First-principles data

Crystal & Symmetry & Functional & Result \\
\hline
Na13Nb4O17 & P-1 & r2SCAN meta-GGA & unit cell volume (Z = 2) 827.6 Å³ \\
B4 Co1 Fe11 & Pm & GGA-PBEsol & unit cell volume (Z = 1) 149.0 Å³; volume per atom 9.313 Å³ \\
H6 Na1 Os1 Y1 & F-43m & GGA-PBEsol & unit cell volume 339.5 Å³; number of atoms in the cell 36 \\
Mo2 Ta1 Te6 & P-6m2 & rev-vdW-DF2 & unit cell volume 241.0 Å³; number of formula units Z 1 \\
BaSrHgGe & F-43m & GGA-PBEsol & unit cell volume 494.9 Å³; number of formula units Z 4 \\
Al3 Mg4 & P6/mmm & r2SCAN+rVV10 & unit cell volume (Z = 1) 138.6 Å³ \\
C1 Ge3 Hf1 Si3 & Pmm2 & GGA-PBEsol & unit cell volume 154.3 Å³; number of atoms in the cell 8; volume per atom 19.29 Å³ \\
C2 In1 Na1 O6 & Pbca & HSE06 hybrid DFT & unit cell volume (Z = 8) 942.4 Å³ \\
orthorhombic lanthanum orthoferrite & - & r2SCAN+rVV10 & unit cell volume 240.4 Å³; number of atoms in the cell 20 \\
SrAg2In & F-43m & DFT-LDA & unit cell volume 350.9 Å³; number of atoms in the cell 16; volume per atom 21.93 Å³ \\
Cs2 O6 Te1 Ti1 & Fm-3m & mBEEF & unit cell volume 551.9 Å³; number of atoms in the cell 40 \\
Ag1 Sb1 Tl2 & Amm2 & r2SCAN meta-GGA & unit cell volume (Z = 2) 233.6 Å³; volume per atom 29.21 Å³ \\
Ni3 O6 Rb1 & Cmcm & r2SCAN+rVV10 & unit cell volume (40 atoms) 543.2 Å³ \\
Ba1 Ca1 In1 Zn1 & F-43m & PET-OMat-S (machine-learned potential) & unit cell volume (16 atoms) 518.3 Å³ \\
As3 H2 Mg3 Na1 O12 & C2/c & r2SCANh & unit cell volume 911.4 Å³; number of formula units Z 4; volume per atom 10.85 Å³ \\
LiMg & P-6m2 & CHGNet 0.3.0 (machine-learned potential) & unit cell volume (Z = 1) 42.34 Å³ \\